First-principles data

monoclinic intermetallic VMoAu (space group C2/m) | r2SCAN | cell volume V 189.1 Å³ | number of formula units Z 4
tetragonal BaFNZn (space group P4/nmm) | PBE | unit cell volume (8 atoms) 132.6 Å³
monoclinic O8Si3Ti (space group C2/m) | vdW-DF-C09 | volume of the conventional unit cell 205.3 Å³ | number of atoms in the cell 24
orthorhombic LaPS (space group Pnma) | PBEsol | cell volume (Z = 8) 533.7 Å³
rhombohedral K4HoAc3S8 (potassium holmium actinium sulfide) (space group R-3m) | r²SCAN+rVV10 | unit cell volume (hexagonal axes, Z = 3) 1407 Å³
monoclinic Al8As4P3Sb (space group Pm) | PBEsol | cell volume V 361.9 Å³ | number of formula units Z 1 | volume per atom 22.62 Å³
monoclinic dibismuth tetroxide (space group C2/c) | r²SCAN+rVV10 | cell volume V (24 atoms) 335.8 Å³
AgCuAl (space group P21/m) | PBEsol | cell volume V 85.44 Å³ | number of atoms in the cell 6 | volume per atom 14.24 Å³